First-principles data

crystal, space group, system, theory, remark, result
P4/mmm MnPt (110) on top of Fm-3m Na2Se (111), -, -, r2SCAN+rVV10, -, shortest interatomic distance across the interface 2.76 Å; interface dipole 2.22 eV
Sn16Zn15PdSb32, "P-4, No. 81", -, HSEsol, -, calculated energy gap 0.00 eV
Mo4Ru2Nb3, "P-3m1, No. 164", -, DFT-HSE06, -, calculated energy gap 0.00 eV
Y2Ba2O5, "C2/m, No. 12", -1.5% axial strain in the [100] direction, MACE-MPA-0 (machine-learned potential), -, "E_strain 1.300 meV atom⁻¹; σ (uniaxial, tension positive) -1.558 GPa"
SnSr2N2, "Cmce, No. 64", 300 K, DFT-r2SCAN, -, median mean free path (MFP) of heat-conducting phonons 38 nm; median speed of heat-carrying phonons 2.6 km s⁻¹; thermal-conductivity-weighted median phonon lifetime 14 ps
Cu2Ni2Ca3Sb4, "P-3m1, No. 164", -, DFT-r2SCAN, -, DOS at EF 0.47 per eV per atom
GaTeSe2, "P1, No. 1", -, r2SCAN+rVV10, -, conduction-band effective mass 0.54 m_e
ZnSr2Te2F2, "P-4m2, No. 115", conduction electrons, HSE06+SOC, -, "Seebeck coefficient (1e+18 cm⁻³ doping, 900 K) -528 uV/K; Seebeck coefficient (1e+19 cm⁻³ doping, 900 K) -337 uV/K; Seebeck coefficient (1e+20 cm⁻³ doping, 900 K) -195 uV/K; Seebeck coefficient (1e+21 cm⁻³ doping, 900 K) -137 uV/K"
Ru3Ba4O10 (010) surface, "Cmce, No. 64", "outermost layer O, subsurface Ba and RuO", DFT-r2SCAN, -, mean of the two principal surface stresses (tension positive) 0.8 N/m
Fe6Ni2N, P4/mmm, (100) surface, DFT-r2SCAN, -, surface energy 2.02 J m⁻²
Li5ReN4, Pmmn, -, r2SCAN+SOC, -, valence-band spin splitting Δv 0.00 meV; α (VB spin splitting) 0.00 eV Å; magnitude of the conduction-band spin splitting 0.00 meV; conduction-band spin-splitting coefficient α 0.00 eV Å
Hf3ZrCN2, I4mm, -, DFT-PBEsol, -, lowest zone-centre optic mode frequency (negative when imaginary) 131.4 1/cm; ρph(300 K) in the ab plane 32.69 uOhm cm; c-axis resistivity due to electron-phonon scattering at room temperature 30.36 uOhm cm; e-ph coupling constant 0.625; electron MFP at room temperature 3.843 nm
Si2Se3S, "Cm, No. 8", -, DFT-r2SCAN, -, powder SHG coefficient 0.96 pm/V; max. d_SHG (all polarizations parallel) 2.25 pm/V; Miller's ratio 0.021 pm/V
"a-O-Ta (28.6 at.% Ta, balance O)", -, "Zn(i) defect, site-averaged", DFT-HSE06, this method missed its lab check; a learned potential made the glass; only 3 of 6 sites gave a value, vertical (Franck–Condon) +1 → +2 transition level above the VBM 2.70 eV; vertical trap depth below the conduction band edge for q = +1 → +2 2.23 eV
Sn5Ga2Au4, "C2/m, No. 12", -, DFT-r2SCAN, -, unscreened Drude plasma energy 6.84 eV; unscreened plasma energy (minimum over polarisation directions) 6.50 eV; ħω of the lowest plasmon 11.85 eV; plasmonic figure of merit −ε′/ε″ at 633 nm 1.4; solar absorptance αs (opaque) 17 %; luminous transmittance of a 10 nm thick film 17 %
Bi2InAu3, "I4/mmm, No. 139", -, r2SCAN+SOC, doubtful, average DOS within approximately ±0.2 eV of the Fermi level 0.476 states/eV per atom
AlAgSeS, "Cc, No. 9", conduction electrons, HSE06+SOC, -, "Seebeck coefficient (1e+18 cm⁻³ doping, 300 K) -290 uV/K; Seebeck coefficient (1e+19 cm⁻³ doping, 300 K) -118 uV/K; Seebeck coefficient (1e+20 cm⁻³ doping, 300 K) -31 uV/K"
TiCu3Se4, "P-43m, No. 215", -, anisotropic Eliashberg theory in r2SCAN, -, "Tc (anisotropic Eliashberg, r2SCAN) 1.8 K"
LiAgCo2F8, Cmmm, -, DFT-HSE06, -, size of the largest magnetic moment inside any cobalt atomic sphere 3.12 μ_B; size of the largest magnetic moment inside any fluorine atomic sphere 0.15 μ_B; size of the largest magnetic moment inside any silver atomic sphere 0.13 μ_B
Zn5Au4Ca2, "Fmmm, No. 69", -, DFT-r2SCAN, -, Ca-site Vzz 4.28 ×10²¹ V/m²; asymmetry parameter η of the Ca EFG tensor 0.11; Ca quadrupolar coupling constant CQ (absolute value) 4.22 MHz; highest Ca NQR frequency 0.903 MHz
wurtzite BP, P63mc, "Si on B's site, in the growth that favours it most", r2SCAN with HSE06 band edges, -, formation energy with the Fermi level at midgap 1.66 eV
amorphous Ge22In9Te69, -, -, r2SCAN with HSE06's shift, a learned potential made the glass, n at 1550 nm 4.405
V2OF5, "P1, No. 1", -, r2SCAN+U, -, V/N 12.5 Å³ per atom
CSe2, "P4_2/mnm, No. 136", -, r2SCAN+D3(BJ), doubtful, hole effective mass mh* harmonically averaged over directions 1.782 m_e
CaO2, "C2/c, No. 15", -, DFT-r2SCAN, -, shear modulus of elasticity 56 GPa; Young modulus 141 GPa
Sc2HgS4, "Fd-3m, No. 227", -, DFT-r2SCAN, -, elastic modulus c11 96.5 GPa; elastic modulus c12 65.4 GPa; elastic modulus c44 35.9 GPa
CaK2GeCl6, "R3, No. 146", -, r2SCAN+rVV10, -, electron density-of-states effective mass 3.4 m_e; 300 K effective density of conduction-band states NC 1.6e+20 cm^-3; CB1–CB2 separation 0.09 eV; mh* 1.9 m_e; hole DOS mass mdh 1.8 m_e; VB effective density of states at room temperature 5.9e+19 cm^-3
CsK2ScI6, R3, -, r2SCAN+rVV10, -, average Cs Bader charge 0.82 e; average K Bader charge 0.84 e; average Sc Bader charge 1.84 e; average I Bader charge -0.72 e
ZnGaInO4, "P2/m, No. 10", "nearest-neighbor Al(Ga)–N(O) pair, compositionally ordered alloy", PBE0, the host may rearrange around N_O(+2), binding energy Eb for (Al(Ga)–N(O))[2+] formed from Al(Ga)[0] + N(O)[2+] (positive = bound) 0.35 eV
CsPbB3F12, "Cm, No. 8", -, DFT-r2SCAN, -, hole mass 10° off [101] 11 m_e; effective mass of holes in the b direction 18 m_e; hole mass 9° off [10−1] 18 m_e
Fm-3m Pt (100) on top of C2/c MgGeO3 (110), -, -, r2SCAN+rVV10, -, shortest interatomic distance across the interface 2.08 Å; interface dipole 0.903 eV
RhZnF6, "R-3, No. 148", -, DFT-r2SCAN, -, elastic modulus c15 1.4 GPa